Calculated properties

formula & symmetry & method & result \\
\hline
Ni2TeSe & Amm2 & DFT-r2SCAN & N(EF) with SOC 0.52 per eV per atom \\
PuNiAsN & P4/nmm & DFT-r2SCAN & N(EF) with SOC 0.86 per eV per atom \\
CoTeSe2 & P2_1/m & r²SCAN+rVV10 & N(EF) with SOC 0.49 per eV per atom \\
MgHfNiCu & F-43m & DFT-r2SCAN & N(EF) with SOC 0.62 per eV per atom; cohesive energy with SOC 4.27 eV atom⁻¹ \\
Sr2SnN & Cmcm & r²SCAN+rVV10 & N(EF) with SOC 0.24 per eV per atom \\
SrTiIr2Al & I-4m2 & DFT-r2SCAN & N(EF) with SOC 0.54 per eV per atom \\
In5Sn & C2/m & DFT-r2SCAN & N(EF) with SOC 0.44 per eV per atom \\
SrRhPtAl5 & Imm2 & DFT-r2SCAN & N(EF) with SOC 0.40 per eV per atom \\
La3Pt4Si4 & Immm & DFT-r2SCAN & N(EF) with SOC 0.59 per eV per atom; cohesive energy with SOC 5.80 eV atom⁻¹ \\
YZnSn & P6_3/mmc & DFT-r2SCAN & N(EF) with SOC 0.15 per eV per atom \\
Er3Cu4Sn4 & C2/m & DFT-r2SCAN & N(EF) with SOC 0.21 per eV per atom \\
LaPt4Al3 & R-3m & DFT-r2SCAN & N(EF) with SOC 0.26 per eV per atom; cohesive energy with SOC 5.54 eV atom⁻¹ \\
HfIrGa & Pnma & DFT-r2SCAN & N(EF) with SOC 0.47 per eV per atom \\
TlCrTe2 & P-3m1 & r²SCAN+rVV10 & N(EF) with SOC 0.18 per eV per atom \\
Sc2Pt2GaAl3 & Cm & DFT-r2SCAN & N(EF) with SOC 0.38 per eV per atom \\
Au14InSb & Amm2 & DFT-r2SCAN & N(EF) with SOC 0.30 per eV per atom \\
ScRhSn2 & Cmcm & DFT-r2SCAN & N(EF) with SOC 0.46 per eV per atom \\
La5ZnPb3 & P6_3/mcm & DFT-r2SCAN & N(EF) with SOC 0.80 per eV per atom \\
TaP2Se6 & R3 & r²SCAN+rVV10 & N(EF) with SOC 0.38 per eV per atom \\
Ti2MnIr2PdAl2 & P-4m2 & DFT-r2SCAN & N(EF) with SOC 0.31 per eV per atom \\
SrCa3Au & P2_1/m & DFT-r2SCAN & N(EF) with SOC 0.78 per eV per atom \\
TaCo6Al5 & Cmmm & DFT-r2SCAN & N(EF) with SOC 0.32 per eV per atom; cohesive energy with SOC 4.93 eV atom⁻¹ \\
Ba2Sr6IrPd & Fm-3m & DFT-r2SCAN & N(EF) with SOC 0.68 per eV per atom \\
ScMgSn & P4/nmm & DFT-r2SCAN & N(EF) with SOC 0.51 per eV per atom \\
CuMnI4 & I-4 & r²SCAN+U+rVV10 & N(EF) with SOC 0.66 per eV per atom \\
Ti2TaMn3 & P4/mmm & DFT-r2SCAN & N(EF) with SOC 0.61 per eV per atom; cohesive energy with SOC 4.54 eV atom⁻¹ \\
SrAu2Al2 & I4/mmm & DFT-r2SCAN & N(EF) with SOC 0.49 per eV per atom \\
Sr3Al2TaO9 & P-3m1 & DFT-r2SCAN & N(EF) with SOC 0.22 per eV per atom \\
Au2InAl & R-3m & DFT-r2SCAN & N(EF) with SOC 0.35 per eV per atom \\
Y4InSn3 & Pmm2 & DFT-r2SCAN & N(EF) with SOC 0.58 per eV per atom \\
MgAuSb & F-43m & DFT-r2SCAN & N(EF) with SOC 0.13 per eV per atom \\
La5Mg4Sn & P4/mmm & DFT-r2SCAN & N(EF) with SOC 0.86 per eV per atom \\